PdLa$_{4}$O$_{7}$ (C2/m), -0.5% uniaxial strain along [001] by r2SCAN => strain energy per atom 0.184 meV per atom, uniaxial stress (tension positive) -0.607 GPa